Simulation summary

orthorhombic Al3 Fe3 Mn2 [Pmmm, #47] by MACE-MPA-0 (machine-learned potential) (remark: doubtful: it relaxed to a cell whose proportions differ from the given one's by over 8%) -> unit cell volume (Z = 1) 99.48 Å³
rhombohedral Al2 Ba2 Pt1 [R-3m, #166] by PBEsol -> unit cell volume (hexagonal axes) 483.4 Å³, number of formula units Z 3
tetragonal Au1 Fe2 Pd1 [P4/mmm, #123] by r2SCAN -> cell volume 57.20 Å³, number of formula units Z 1
Sm3TaO7 [Ama2] by r2SCAN -> cell volume 619.1 Å³, number of atoms in the cell 44, volume per atom 14.07 Å³
tetragonal Al1 As1 S4 [I-4, #82] by PBEsol -> volume of the conventional unit cell (12 atoms) 279.9 Å³
KPt2 [Pmma] by PBEsol -> volume of the unit cell 137.4 Å³, number of formula units Z 2
NaMnFeAs2 [P42/mmc] by r2SCAN -> volume of the unit cell 204.5 Å³, number of atoms in the cell 10
orthorhombic B2 H7 Na1 [Pnn2, #34] by r2SCAN -> volume of the unit cell (Z = 2) 177.0 Å³
trigonal Cl6 Li1 Pb1 Pu1 [P-31c, #163] by r²SCAN+rVV10 -> unit-cell volume (18 atoms) 490.1 Å³, volume per atom 27.23 Å³
orthorhombic Cr3 Mn1 Ta2 [Cmmm, #65] by PBEsol -> volume of the conventional unit cell 158.6 Å³, number of formula units Z 2
18R-SnSe2 [R-3m] by r²SCAN+D3(BJ) -> unit cell volume (hexagonal axes, 27 atoms) 708.9 Å³
hexagonal Ni1 Sn1 [P6_3/mmc, #194] by HSE06 -> cell volume V 67.59 Å³, number of atoms in the cell 4
FeSi-type RuGe by PBEsol -> unit cell volume 112.6 Å³, number of formula units Z 4
tetragonal Ba1 Cu1 F1 Te1 [P4/nmm, #129] by AM05 -> unit-cell volume (8 atoms) 178.6 Å³
triclinic Ir1 Mo1 O5 [P-1, #2] by r²SCAN+rVV10 -> cell volume V 471.7 Å³, number of atoms in the cell 42, volume per atom 11.23 Å³
rock salt zinc telluride by PET-OMat-S (machine-learned potential) -> volume of the unit cell 193.5 Å³, number of atoms in the cell 8, volume per atom 24.18 Å³